When KCuPtS3 (space group Cmcm) is calculated with DFT (PBE), the unit cell volume is 510.5 Å³ and the number of atoms in the cell is 24.

We ran DFT (r2SCAN) on LiCo2RhO6 (space group R3) and found that its unit cell volume (hexagonal axes) is 268.8 Å³ and its number of formula units Z is 3.

We ran DFT-LDA on CaB2O4 (space group P63) and found that its unit cell volume is 482.7 Å³, its number of formula units Z is 8 and its volume per atom is 8.620 Å³.

When ordered Ge0.2Si0.8 (space group R3m) is calculated with GFN1-xTB (tight binding), the unit cell volume (hexagonal axes) is 672.1 Å³ and the number of atoms in the cell is 30.

We ran vdW-DF3-opt1 on rutile germania and found that its unit cell volume is 57.02 Å³ and its number of formula units Z is 2.

We ran DFT (r2SCAN) on Y2TeS (space group R3m) and found that its unit cell volume (hexagonal axes, 12 atoms) is 300.0 Å³.

We ran DFT (PBEsol) on AgPt3B (space group P6/mmm) and found that its unit cell volume (Z = 2) is 143.5 Å³.

We ran DFT (r2SCAN) on AgZnF3 (space group Pnma) and found that its unit cell volume (Z = 4) is 248.8 Å³.

When KBaAlF6 (space group P6_3mc) is calculated with DFT (r2SCAN), the unit cell volume (Z = 2) is 253.8 Å³.

When Mn3SnP (space group R-3m) is calculated with DFT (PBE), the unit cell volume (hexagonal axes) is 249.8 Å³ and the number of atoms in the cell is 15.

We ran DFT (PBEsol) on Hf8C3N3 (space group C2/m) and found that its unit cell volume (28 atoms) is 375.5 Å³.

We ran DFT (r2SCAN) on BaGdO3 (space group R-3c) and found that its unit cell volume (hexagonal axes) is 501.9 Å³ and its number of atoms in the cell is 30.